Calculations on orthorhombic SnSbAs (Imm2, #44) with r2SCAN+rVV10 yield a resistivity times mean free path along worst axis of 93.8 ×10⁻¹⁶ Ω m².

Calculations on orthorhombic Co-In compound Co5In6 (Immm, #71) with r²SCAN yield a resistivity times mean free path along worst axis of 27.8 ×10⁻¹⁶ Ω m².

Calculations on HfCd (P4/nmm) with r²SCAN yield a resistivity times mean free path along worst axis of 19.2 ×10⁻¹⁶ Ω m².

Calculations on hexagonal Y-Rh-Sn compound YRh2Sn (P6_3/mmc, #194) with r²SCAN yield a resistivity times mean free path along worst axis of 23.0 ×10⁻¹⁶ Ω m².

With r²SCAN, we obtain for La2Rh2H5 (Imma) a resistivity times mean free path along worst axis of 13.1 ×10⁻¹⁶ Ω m².

Calculations on Sc3PtZn (Cmcm) with r²SCAN yield a resistivity times mean free path along worst axis of 48.5 ×10⁻¹⁶ Ω m².

With r²SCAN, we obtain for orthorhombic Ce2HfVN5 (cerium hafnium vanadium nitride) (Cmc2_1, #36) a resistivity times mean free path along worst axis of 130 ×10⁻¹⁶ Ω m² and a spin polarisation of current of 5 %.

Calculations on tetragonal Fe-Au-Al compound Fe2AuAl (P4mm, #99) with r²SCAN yield a resistivity times mean free path along worst axis of 16.3 ×10⁻¹⁶ Ω m² and a spin polarisation of current of 58 %.

Calculations on rhombohedral Sc-Mo-Fe compound ScMo2Fe9 (R-3m, #166) with r²SCAN yield a resistivity times mean free path along worst axis of 17.9 ×10⁻¹⁶ Ω m² and a spin polarisation of current of 25 %.

Calculations on trigonal Nb-Fe-Co-Al compound Nb3Fe5Co3Al (P3m1, #156) with r²SCAN yield a resistivity times mean free path along worst axis of 22.8 ×10⁻¹⁶ Ω m² and a spin polarisation of current of 24 %.

Calculations on KPuIrO6 (Imma) with r2SCAN+U yield a resistivity times mean free path along worst axis of 131 ×10⁻¹⁶ Ω m² and a spin polarisation of current of -21 %.

Calculations on tetragonal Ca-Cu-Au compound Ca5Cu2Au (I4/mcm, #140) with r²SCAN yield a resistivity times mean free path along worst axis of 25.1 ×10⁻¹⁶ Ω m².

With r²SCAN, we obtain for orthorhombic Pd-Au compound Pd3Au (Pmmn, #59) a resistivity times mean free path along worst axis of 14.7 ×10⁻¹⁶ Ω m² and a spin polarisation of current of -1 %.

Calculations on tetragonal ScAlGe2 (scandium aluminum germanide) (P4/mmm, #123) with r²SCAN yield a resistivity times mean free path along worst axis of 9.60 ×10⁻¹⁶ Ω m².

With r2SCAN+rVV10, we obtain for monoclinic PdV2Te6 (palladium vanadium telluride) (C2/m, #12) a resistivity times mean free path along worst axis of 136 ×10⁻¹⁶ Ω m².

Calculations on monoclinic Pt-Cu-Zn compound Pt3CuZn6 (P2_1/m, #11) with r²SCAN yield a resistivity times mean free path along worst axis of 20.0 ×10⁻¹⁶ Ω m².